[r2SCAN shifted to the HSE06 gap] cubic strontium titanate: energy at which direct absorption first reaches 10 per micrometre = 4.06 eV, direct-transition absorption coefficient α(589 nm) = 0.00 per μm, photovoltaic efficiency limit of a 0.5 μm film from direct optical transitions = 0.4 %
[r2SCAN] interfacial O interstitial, NiGe(101) on Ge(111), 0.9×10¹⁴ per cm² (remark: another sort of site lies lower; an idealized interface; this method failed its lab check): ΔE_seg (bulk Ge → interface) = -0.85 eV, E(solute at interface) − E(solute in bulk NiGe) = -1.91 eV
[HSE06] cubic K2SeBr6 (potassium hexabromoselenate) in Fm-3m: calculated E_gap = 2.27 eV
[r2SCAN] cubic PtCu3 in Pm-3m, at 600 K: size of cubic forces relative to harmonic forces in per cent for classical thermal motion = 27, percent of heat-carrying phonon scattering due to four-phonon processes = 15, percentage of κ_lat carried by phonon coherences = 6
[r2SCAN+rVV10] (001) monoclinic C16H6O8Zn2 surface in C2/c, 2 H termination above Zn: shift of the outer H atoms toward the vacuum, relative to the slab midplane = 0.06 angstrom
[r2SCAN] hexagonal MgRh5 in P-62m, +1% biaxial strain in the (0001) plane: average volume per atom = 14.3 Å^3/atom
[r2SCAN+U] Tl2Pu3TeO12 in P-1: thallium electric field gradient (V_zz) = -18.0 ×10²¹ V/m², (V_xx − V_yy)/V_zz at the Tl site = 0.36, tellurium electric field gradient (V_zz) = 13.8 ×10²¹ V/m², (V_xx − V_yy)/V_zz at the Te site = 0.45
[HSE06 with spin–orbit coupling] alpha-quartz silica in P3221, electron carriers: 300 K Seebeck coefficient when doped to 1e+18 carriers per cubic centimeter = -403 uV/K, 300 K Seebeck coefficient when doped to 1e+19 carriers per cubic centimeter = -212 uV/K, 300 K Seebeck coefficient when doped to 1e+20 carriers per cubic centimeter = -68 uV/K
[r2SCAN] (111) monoclinic NaBi5Ta4O18 surface in Cm: surface energy σ = 0.90 J/m2
[PBEsol] tetragonal BaMg2H6 in P4/mmm: ε(0) = 9.4
[r2SCAN] zircon-type erbium phosphate, at 300 K: median mean free path of heat-carrying phonons = 82 nm, median speed of heat-carrying phonons = 3.5 km/s, median relaxation time of heat-carrying phonons = 24 ps
[r2SCAN with HSE06 band edges] orthorhombic Hg2ZnS3 in Cmc21, Ni-for-Zn substitution (NiZn), in the growth that favours it most (remark: further charges may be stable): defect formation enthalpy with the Fermi energy at midgap = 0.28 eV
[HSE06] monoclinic CuCd2GaS4 in Cm: calculated max. energy gap near E_F = 1.148 eV, calculated HOMO-LUMO gap = 1.148 eV
[r2SCAN] hexagonal Y3Mg2Pt3 in P63/mcm: elastic shear modulus = 27.7 GPa, elastic modulus (E) = 74.5 GPa, Poisson's ratio σ = 0.35, D_calc = 8.61 g/cm³, bulk modulus under hydrostatic loading = 80.2 GPa, universal anisotropy index A^U = 0.41
[r2SCAN] Rb2Pt in Fm-3m (remark: doubtful: two programs disagree under PBEsol): average volume per atom = 40.6 Å^3/atom
[r2SCAN] MgTa4Ir5 in P4/mmm: elastic shear modulus = 95.9 GPa, elastic modulus (E) = 254 GPa, Poisson's ratio σ = 0.32, D_calc = 18.1 g/cm³, bulk modulus under hydrostatic loading = 239 GPa, universal anisotropy index A^U = 0.31